Computed values

compound & symmetry & system & theory & result \\
\hline
Cu6Zn3As4S12 & R3 & - & DFT (r2SCAN) & electric field gradient V$_{zz}$ at Zn -1.36 ×10²¹ V/m²; electric field gradient asymmetry η at the zinc nucleus 0.18; abs(C$_{Q}$) for Zn 4.00 MHz; Zn NQR frequency ν$_{NQR}$ (highest line) 1.19 MHz \\
corundum (aluminum oxide) & - & n-type carriers & PBEsol on HSE06 bands & charge-carrier drift mobility μ at a temperature of 300 K 370 cm² V⁻¹ s⁻¹; weighted carrier mobility at 300 K 90 cm² V⁻¹ s⁻¹; carrier diffusion coefficient at 300 K 9.6 cm²/s; carrier momentum relaxation time τ$_{m}$ at T = 300 K 83 fs; acoustic-mode share of the electrical resistance to the nearest 5 per cent 10; conductivity mass (300 K) 0.39 m_e \\